DFT results

Within r2SCAN, Y3O3TeCl [R3m] is found to have a cell volume (hexagonal axes, 48 atoms) of 930.7 Å³ and a volume per atom of 19.39 Å³.